{"formula": "GeSeS", "sg": "P21/c", "xc": "r2SCAN+rVV10", "unit cell volume (Z = 4) [Å³]": 308.9}
{"formula": "Nb2Fe", "sg": "I4/mmm", "xc": "MEAM (force field)", "unit cell volume [Å³]": 94.04, "number of formula units Z": 2, "volume per atom [Å³]": 15.67}
{"formula": "Cd3ZnTeSe3", "sg": "R3m", "xc": "PET-OMAD-S (machine-learned potential)", "unit cell volume (hexagonal axes) [Å³]": 672.7, "number of atoms in the cell": 24}
{"formula": "Mg4ZnSeTe4", "sg": "Cm", "xc": "SevenNet-l3i5+D3(BJ) (machine-learned potential)", "unit cell volume [Å³]": 611.0, "number of formula units Z": 2}